## ScRu2 [Fd-3m]
GGA-PBEsol results
cell volume: 380.5 Å³
number of formula units Z: 8